Simulation summary

| formula | space group | method | electric field gradient (EFG) V_zz at strontium nuclei [×10²¹ V/m²] | Sr quadrupolar asymmetry parameter η_Q | Sr NQCC (absolute value) [MHz] | highest ν_NQR(Sr) [MHz] |
|---|---|---|---|---|---|---|
| SrCd5Cl12 | C2/m | r2SCAN+rVV10 | 2.40 | 0.01 | 17.7 | 2.95 |